Task: estimate the r2SCAN result for K2SnTeO6 (R3).
Answer: electron mass (in the ab plane) 0.42 m_e and electron mass (along c) 0.74 m_e

Task: estimate the r2SCAN result for BaNi5Sb2 (Immm).
Answer: interband ε2 (3 eV) 7.4 and interband ε2 (5 eV) 8.4

Q: What does r2SCAN give for Ti2VS4 (C2/m)?
A: The electrons per atom (filled shells, Ti 3d) is 2.8, the band centre from the Fermi level (filled shells, Ti 3d) is -3.00 eV, the electrons per atom (filled shells, V 3d) is 3.8, the band centre from the Fermi level (filled shells, V 3d) is -2.07 eV, the electrons per atom (filled shells, S 3p) is 4.7 and the band centre from the Fermi level (filled shells, S 3p) is -4.34 eV.

Q: What does r2SCAN give for the a-HfO2/Sc3Fe interface (remark: a learned potential made the glass; this method failed a lab check: effective work function on HfO₂)?
A: The effective work function is 3.408 eV.